Calculated properties

Cr3O8 (space group Pnnm, orthorhombic) by r²SCAN → magnetic moment per formula unit 0.00 μB
TiRuV2O6 (space group R3) by revPBE (remark: another spin order may be lower) → total magnetic moment per formula unit 4.0 μB
BaMn3(P2O7)2 (space group P21/c, monoclinic) by r2SCAN+U (remark: the magnetic order is undecided) → net magnetic moment 5.00 μB/formula unit
Ta3FeS6 (space group P6322, hexagonal) by HSE06 (remark: other calculations of this phase find no net moment) → total magnetic moment 1.05 μB/formula unit
Fe2HfSi2 (space group Pbcm, orthorhombic) by PBE (remark: other calculations of this phase find no net moment) → net magnetic moment 1.13 μB per formula unit
SrPdCd2 (space group Cmcm, orthorhombic) by r²SCAN → magnetic moment 0.00 μB/formula unit
Mn4Co2GaSi (space group P-4m2, tetragonal) by MS-PBEl (remark: doubtful; another spin order may be lower) → total magnetic moment 5.00 μB per formula unit
Al3CrO6 (space group Cmc21, orthorhombic) by r2SCAN+U → net moment 0.00 μB/formula unit
BaSr3FeO5 (space group Cmcm, orthorhombic) by r2SCAN+U → net moment 0.00 μB/formula unit
Li16Nd5S4Cl23 (space group F-43m) by r2SCAN+rVV10 (remark: 4f moments left out) → magnetic moment per formula unit 0.00 μB
Li2OsIr4Zn (space group P-6m2, hexagonal) by r²SCAN → net moment 0.00 μB/formula unit
Sr3GaVO7 (space group I4mm, tetragonal) by r²SCAN → magnetic moment per formula unit 0.01 μB